First-principles data

Calculations on Ag2MnO4Cl in P4/nmm with r2SCAN+rVV10 yield a unit-cell volume (16 atoms) of 242.9 Å³. With DFT-PBE, we obtain for Ca2Ir2SO5 in Cm a conventional cell volume of 256.3 Å³ and a number of atoms in the cell of 20. With DFT-r2SCAN, we obtain for Rb2Rh(IO3)6 in R-3 a conventional cell volume (hexagonal axes, 81 atoms) of 1297 Å³. Calculations on Cd4ZnGe2Te7 in P3m1 with DFT-r2SCAN yield a unit cell volume (14 atoms) of 448.4 Å³. Calculations on calcium metasilicate (CaSiO3) in I41/a with DFT-HSE06 yield a unit cell volume (Z = 32) of 1765 Å³ and a volume per atom of 11.03 Å³. Calculations on orthorhombic iridium monosilicide with DFT-r2SCAN yield a unit cell volume of 113.5 Å³ and a number of atoms in the cell of 8. Calculations on K3PrDy2O6 in C2/m with DFT-r2SCAN yield a unit-cell volume (24 atoms) of 401.0 Å³. With vdW-DF3-opt2, we obtain for GeSc2Se4 in R3m a unit cell volume (hexagonal axes, 21 atoms) of 504.1 Å³. With r2SCAN+U, we obtain for Ti3SnO8 in P2 a cell volume V of 128.0 Å³ and a number of atoms in the cell of 12. With DFT-r2SCAN, we obtain for LaPdPtGa in P-3m1 a conventional cell volume (Z = 2) of 165.7 Å³ and a volume per atom of 20.71 Å³. Calculations on Ca2La2Pd2CuAg in Cm with DFT-r2SCAN yield a unit cell volume of 405.1 Å³, a number of atoms in the cell of 16 and a volume per atom of 25.32 Å³. Calculations on BaIn2Te2Se2 in C2 with MACE-MPA-0 (machine-learned potential) yield a cell volume V (Z = 2) of 510.2 Å³. Calculations on KPt2Sn2 in P4/nmm with r2SCAN+rVV10 yield a unit cell volume of 232.0 Å³ and a number of formula units Z of 2. With SevenNet-0 (machine-learned potential), we obtain for K2NiF4 in I4/mmm a unit cell volume of 221.3 Å³ and a number of atoms in the cell of 14. Calculations on 1T-titanium diselenide in P-3m1 with DFT (LDA) yield a unit cell volume of 61.08 Å³ and a number of atoms in the cell of 3. With r2SCAN+rVV10, we obtain for YAuSb in P3m1 a cell volume V (3 atoms) of 73.11 Å³. With r2SCAN-L, we obtain for Y2SnMoO8 in I-4 a volume of the conventional unit cell of 300.2 Å³ and a number of formula units Z of 2. Calculations on cadmium gallium selenide (CdGa2Se4) in Aem2 with PET-OMat-S (machine-learned potential) yield a unit-cell volume of 758.0 Å³ and a number of atoms in the cell of 28. Calculations on AgMoPO4F2 in P-1 with r2SCAN+rVV10 yield a cell volume V (Z = 8) of 947.5 Å³. Calculations on Li2SnGeSe4 in Cm with DFT-HSE06 yield a unit cell volume (16 atoms) of 400.0 Å³. With DFT-PBE, we obtain for NbRu11 in R32 a volume of the unit cell (hexagonal axes) of 506.0 Å³, a number of formula units Z of 3 and a volume per atom of 14.06 Å³. Calculations on MgHN in Ama2 with mBEEF yield a unit cell volume of 114.1 Å³ and a number of atoms in the cell of 12. Calculations on NaBeSb in P63/mmc with r2SCAN+rVV10 yield a unit cell volume of 136.4 Å³ and a number of formula units Z of 2. With DFT-r2SCAN, we obtain for InGeI2Br in Cm a unit-cell volume of 736.6 Å³ and a number of atoms in the cell of 20.